First-principles data

CH4FMgNa3O7P2 (#11) | r2SCAN+rVV10 | unit cell volume (38 atoms) 396.7 Å³
CsCl-type AlRe | CHGNet 0.3.0 (machine-learned potential) | cell volume V (2 atoms) 28.66 Å³
Hf2ScN3 (#164) | DFT-r2SCAN | unit cell volume (Z = 1) 69.03 Å³
Mo2Ta (#139) | DFT-r2SCAN | volume of the conventional unit cell 97.92 Å³ | number of formula units Z 2